DFT results

At the HSEsol level, AgRbCsIBr2 (Pnma) shows a calculated lowest direct bandgap of 3.81 eV, a calculated electronic band gap E_g with SOC included of 3.64 eV, a ρ of 4.43 g cm⁻³ and a formation energy with respect to competing phases of 3 meV/atom.
According to the Bethe-Salpeter equation (on r2SCAN's bands), NOCl (Pnma) has a S_1 exciton binding energy (BSE) of 2.228 eV, an energy separation from S_1 to the first bright excitonic state of 27 meV, a total oscillator strength per unit volume of the lowest-energy bright exciton of 0.19 per nm³, an oscillator strength of the first bright exciton along its strongest polarization direction of 0.6 per nm³ and a lowest-exciton singlet-triplet energy gap ΔE_ST of 480.9 meV.
According to VASP (PBEsol with hybrid band edges), SnSe doped to 10^18.83 cm⁻³ with sodium and grown at 495 °C with the anion chemical potential a fraction 0.7 of the way from the anion-poor to the anion-rich limit has a log₁₀ of the hole density in cm⁻³ of 18.89, a log10 of the compensating charge concentration in cm⁻³ of 14.28, a log₁₀ of the solubility C_sol in cm⁻³ of 19.90 and a dopant supersaturation of -0.335 eV.
According to r2SCAN+U, Ti2CrO6 (C2/m) has a net spin moment of 0.22 Bohr magnetons per atom.